DFT-r2SCAN run on orthorhombic FeLiPO4 in Pnma finished: unit-cell volume (Z = 4) = 289.0 Å³, volume per atom = 10.32 Å³
rSCAN run on hexagonal Ti4SiC2S in P-6m2 finished: unit-cell volume = 101.3 Å³, number of atoms in the cell = 8
DFT-PBEsol run on tetragonal CoFeMn2 in I-4m2 (remark: doubtful) finished: unit-cell volume = 83.10 Å³, number of formula units Z = 2, volume per atom = 10.39 Å³
r²SCAN+D4 run on monoclinic CdZnCa2Si2 in C2/m finished: unit-cell volume = 528.7 Å³, number of formula units Z = 4
r²SCAN+rVV10 run on rhombohedral HfCaN2 in R-3m finished: unit-cell volume (hexagonal axes, 12 atoms) = 154.8 Å³
r²SCAN+rVV10 run on triclinic SiN2O7 in P-1 finished: unit-cell volume (Z = 8) = 1029 Å³
DFT-r2SCAN run on hexagonal Sn3NbTh3Sb2 in P63/mcm finished: unit-cell volume (Z = 2) = 481.9 Å³
DFT-r2SCAN run on orthorhombic BeCa2Si2 in Cmcm finished: unit-cell volume (20 atoms) = 420.2 Å³
PET-OMAD-S (machine-learned potential) run on trigonal ZnCdSe2 in P3m1 finished: unit-cell volume = 100.8 Å³, number of formula units Z = 1
PET-OMat-S (machine-learned potential) run on tetragonal Fe2Pt5Ni in I4/mmm finished: unit-cell volume = 229.2 Å³, number of formula units Z = 2, volume per atom = 14.33 Å³
SG4 run on tetragonal Al2Ru in I4/mmm finished: unit-cell volume = 82.00 Å³, number of formula units Z = 2
r²SCAN+rVV10 run on triclinic PtSCl2 in P-1 finished: unit-cell volume = 181.5 Å³, number of formula units Z = 2
WC run on cubic perovskite ZrPbO3 finished: unit-cell volume (5 atoms) = 70.60 Å³, volume per atom = 14.12 Å³
MACE-MPA-0 (machine-learned potential) run on monoclinic Si2GeC in Cm (remark: doubtful: it relaxed to a cell whose proportions differ from the given one's by over 8%) finished: unit-cell volume (16 atoms) = 239.2 Å³
DFT-PBEsol run on rhombohedral CuInOS in R-3m finished: unit-cell volume (hexagonal axes) = 346.8 Å³, number of formula units Z = 6
DFT (LDA) run on Pt2Mo-type Ni2V finished: unit-cell volume (6 atoms) = 63.85 Å³, volume per atom = 10.64 Å³
PET-OMAD-S+D3(BJ) (machine-learned potential) run on BiSbSeTe2 in R3m finished: unit-cell volume (hexagonal axes, Z = 3) = 433.4 Å³, volume per atom = 28.90 Å³
PET-OMAD-S (machine-learned potential) run on rhombohedral InScO3 in R3c finished: unit-cell volume (hexagonal axes, Z = 6) = 365.0 Å³
DFT-PBEsol run on rhombohedral GaInTe2 in R-3m finished: unit-cell volume (hexagonal axes) = 321.7 Å³, number of formula units Z = 3, volume per atom = 26.81 Å³
PET-OMAD-S (machine-learned potential) run on In4AlP5 in I-4m2 finished: unit-cell volume = 486.2 Å³, number of atoms in the cell = 20
CHGNet 0.3.0+D3(BJ) (machine-learned potential) run on triclinic C18H8B2N4O4 in P-1 finished: unit-cell volume = 379.5 Å³, number of formula units Z = 1, volume per atom = 10.54 Å³
DFT-PBEsol run on monoclinic Mo3WP6As2 in Cm finished: unit-cell volume = 358.3 Å³, number of formula units Z = 2, volume per atom = 14.93 Å³
DFT-PBEsol run on Zn3HgS2Te2 in P3m1 finished: unit-cell volume = 199.7 Å³, number of atoms in the cell = 8, volume per atom = 24.96 Å³
r²SCAN+SOC run on Ag10Zn2AsP in I4/mmm finished: unit-cell volume = 499.9 Å³, number of atoms in the cell = 28
r²SCAN+rVV10 run on 1H-AlCaSi finished: unit-cell volume (Z = 1) = 66.33 Å³
r²SCAN+U run on monoclinic MnAsF8 in C2/m finished: unit-cell volume = 253.2 Å³, number of atoms in the cell = 20
DFT-PBE run on tetragonal NbHf3O8 in P-4m2 finished: unit-cell volume (Z = 1) = 133.9 Å³
DFT-r2SCAN run on Sr2YAlO5 in P21/c finished: unit-cell volume = 505.8 Å³, number of atoms in the cell = 36, volume per atom = 14.05 Å³
DFT-r2SCAN run on rhombohedral HfAlLaSrO6 in R3 finished: unit-cell volume (hexagonal axes, Z = 3) = 366.9 Å³
DFT-r2SCAN run on monoclinic Cu2O4Se in P21/c finished: unit-cell volume (28 atoms) = 353.1 Å³
AM05 run on Y2NiAg in Amm2 finished: unit-cell volume (Z = 2) = 172.9 Å³
DFT-r2SCAN run on orthorhombic TiSrO3 in Amm2 (remark: doubtful) finished: unit-cell volume (Z = 2) = 119.9 Å³